Calculated properties

Ge/GaAs0.0625P0.8125Sb0.125 on Ge(110)
functional: HSE06 with spin–orbit coupling
remark: this method failed a lab check: barrier for electrons
CBM of the second layer relative to the first layer: 0.223 eV

Si0.84375Ge0.15625/Si0.9375Sn0.0625 on Si0.75Ge0.25(001)
functional: HSE06 with spin–orbit coupling
CBM of the second layer relative to the first layer: 0.011 eV
VBM of the first layer relative to the second layer: -0.053 eV
theoretical Eg(first layer): 1.009 eV
theoretical Eg(second layer): 0.967 eV